Calculated properties

We ran r²SCAN+rVV10 on amorphous Ge₂₅Si₇Sb₂₀Te₄₈ (remark: a learned potential made the glass) and found that its mass per unit volume is 5.39 g/cm3.
We ran r²SCAN+rVV10 on Sn₂H₂Cl₄ in P2₁/c and found that its theoretical density is 3.217 g/cm3, its mean nearest-neighbour (NN) spacing is 2.022 Å, its unit cell dimension a is 7.534 Å, its length of lattice vector b is 6.179 Å, its unit-cell parameter c is 8.830 Å and its angle between the a and c axes of the conventional cell is 106.8 degrees.
We ran r2SCAN meta-GGA on FePTe in P2₁/c and found that its theoretical density is 7.16 g/cm3, its E_compound − E_competing phases is 74 meV atom⁻¹ and its E_coh per atom is 3.67 eV per atom.
We ran r²SCAN+rVV10 on Ba2CaB2N4 in Cmmm and found that its theoretical density is 4.24 g/cm3, its E_compound − E_competing phases is 10 meV atom⁻¹ and its E_coh per atom is 5.58 eV per atom.
When BaTaN₂ in P4/nmm is calculated with r2SCAN meta-GGA, the theoretical density is 8.34 g/cm3, the E_coh per atom is 6.07 eV per atom and the DOS(E_F) is 0.448 per eV per atom.
We ran r2SCAN meta-GGA on SrLaIr₄ in F4̄3m and found that its theoretical density is 14.5 g/cm3.
We ran r²SCAN+rVV10 on GeSiTe₂ in R3m and found that its theoretical density is 5.68 g/cm3 and its E_coh per atom is 3.37 eV per atom.
When KOsO₃ in Cmmm is calculated with r2SCAN meta-GGA, the theoretical density is 7.32 g/cm3 and the E_coh per atom is 4.95 eV per atom.
We ran r2SCAN meta-GGA on PtAl₃ in P6₃/mmc and found that its theoretical density is 7.290 g/cm3, its mean nearest-neighbour (NN) spacing is 2.510 Å, its unit cell dimension a is 4.364 Å, its unit-cell parameter c is 7.625 Å and its average of the 11 shortest interatomic distances from the Pt site is 2.691 Å.
We ran r²SCAN+rVV10 on amorphous Si₀.₃₅B₀.₃₄Al₀.₃₁O₀.₉₆₃N₀.₄₇₄ (remark: a learned potential made the glass) and found that its density (d) is 2.633 g/cm3, its modulus of elasticity is 129.517 GPa, its mean cationic coordination number ⟨CN⟩ is 3.807, its average bond length is 1.664 Å and its energy of formation ΔE_f is -2.229 eV per atom.
When antifluorite Li₂Se in Fm3̄m is calculated with r2SCAN meta-GGA, the theoretical density is 2.88 g/cm3, the E_compound − E_competing phases is -338 meV atom⁻¹ and the E_coh per atom is 3.32 eV per atom. As measured, Li2Se (Fm-3m) has a density of 2.91 g/cm³ and a cohesive energy of 3.34 eV per atom (heats of formation).
We ran r²SCAN+rVV10 on Na₇BiSn₂O₁₀ in C2 and found that its theoretical density is 5.21 g/cm3, its E_compound − E_competing phases is 43 meV atom⁻¹ and its E_coh per atom is 4.07 eV per atom.
When GeS in R3̄m is calculated with r²SCAN+rVV10, the theoretical density is 4.08 g/cm3, the E_compound − E_competing phases is 31 meV atom⁻¹ and the E_coh per atom is 3.84 eV per atom. As measured, GeS (Pnma) has a cohesive energy of 715 kJ/mol (heats of formation). As measured, GeS (amorphous) has a density of 3.31 g/cm³.
We ran r2SCAN meta-GGA on AsTaO₄ in Cmc2₁ and found that its theoretical density is 6.776 g/cm3, its mean nearest-neighbour (NN) spacing is 1.888 Å, its unit cell dimension a is 3.900 Å, its length of lattice vector b is 14.40 Å, its unit-cell parameter c is 5.584 Å and its average of the 6 shortest interatomic distances from the As site is 2.319 Å.
When Mg₃NbRh₄ in Pmmm is calculated with r2SCAN meta-GGA, the theoretical density is 7.91 g/cm3, the E_compound − E_competing phases is 34 meV atom⁻¹, the E_coh per atom is 4.75 eV per atom and the DOS(E_F) is 0.38 per eV per atom.
We ran r2SCAN meta-GGA on Ag₁₁V₁₂O₃₆ in Cm and found that its theoretical density is 5.31 g/cm3, its E_compound − E_competing phases is 12 meV atom⁻¹, its E_coh per atom is 5.08 eV per atom and its DOS(E_F) is 0.20 per eV per atom.
We ran r2SCAN meta-GGA on Ba4Bi2Cd2O10(O2) in Cm and found that its theoretical density is 7.00 g/cm3, its E_compound − E_competing phases is 51 meV atom⁻¹ and its E_coh per atom is 4.29 eV per atom.
We ran r2SCAN meta-GGA on Ga₂SiO₄F₂ in Pnma and found that its theoretical density is 4.83 g/cm3 and its E_coh per atom is 5.26 eV per atom.
When CoNi₂ in Immm is calculated with r2SCAN meta-GGA, the theoretical density is 9.26 g/cm3, the E_compound − E_competing phases is 6 meV atom⁻¹, the E_coh per atom is 4.66 eV per atom and the DOS(E_F) is 0.74 per eV per atom.
We ran r²SCAN+rVV10 on amorphous In79Zn11Zr10 oxide (remark: a learned potential made the glass) and found that its mass per unit volume is 6.57 g/cm3.
When TcNi2 in Immm is calculated with r2SCAN meta-GGA, the theoretical density is 10.25 g/cm3, the E_compound − E_competing phases is 70 meV atom⁻¹, the E_coh per atom is 5.17 eV per atom and the DOS(E_F) is 0.71 per eV per atom.
We ran r²SCAN+rVV10 on CuBe2 in Fd-3m and found that its theoretical density is 5.14 g/cm3, its E_compound − E_competing phases is -32 meV atom⁻¹, its E_coh per atom is 4.11 eV per atom and its DOS(E_F) is 0.14 per eV per atom.
When a randomly mixed alloy of Ni₀.₆₂₅Cu₀.₃₇₅WO₄ in P2/c is calculated with r²SCAN+U, the theoretical density is 7.92 g/cm3 and the deviation from Vegard's law, (V − V_Vegard)/V_Vegard is -1.0 %.
When RuWO₅ in Cc is calculated with r²SCAN+rVV10, the theoretical density is 7.66 g/cm3, the E_compound − E_competing phases is 47 meV atom⁻¹, the E_coh per atom is 6.01 eV per atom and the DOS(E_F) is 0.14 per eV per atom.